Computed values

crystal; space group; system; functional; result
Sr3LaY3Te8; R-3m; -; hybrid DFT (HSE06); computed SOC-corrected band gap 0.00 eV
Ba2Sn0.222Zr0.778O4; I4/mmm, No. 139; substitutionally disordered alloy; hybrid DFT (HSE06); "computed SOC-corrected band gap 4.95 eV; computed min. direct gap 5.18 eV; computed band gap bowing parameter -1.39 eV"
GaPtNi4; Imma, No. 74; -; DFT (r2SCAN); computed SOC-corrected band gap 0.00 eV
CaHf15O31; P1; -; hybrid DFT (HSE06); computed SOC-corrected band gap 5.32 eV
GeSe0.25S0.75; Pnma, No. 62; substitutionally disordered alloy; hybrid DFT (HSE06); "computed SOC-corrected band gap 1.60 eV; computed band gap bowing parameter 0.04 eV"
IrAl3; Cmcm; -; DFT (r2SCAN); computed SOC-corrected band gap 0.00 eV
Sc5SbSe5; C2/m; -; hybrid DFT (HSE06); computed SOC-corrected band gap 0.00 eV
OsCoGd; Imma, No. 74; -; DFT (r2SCAN); computed SOC-corrected band gap 0.00 eV
Pb0.745Mg0.255S; Fm-3m; random alloy; hybrid DFT (HSE06); computed SOC-corrected band gap 1.15 eV
ZrU3Tl3S8; R-3m, No. 166; -; r2SCAN+rVV10; computed SOC-corrected band gap 0.00 eV
Ba0.238Pb0.762TiO3; P4mm; random alloy; hybrid DFT (HSE06); "computed SOC-corrected band gap 3.22 eV; lowest direct bandgap Eg^dir at the computed k-points 3.87 eV; computed band gap bowing parameter 1.03 eV"
Bi9Al4Ba7; Pmmn, No. 59; -; r2SCAN+rVV10; computed SOC-corrected band gap 0.00 eV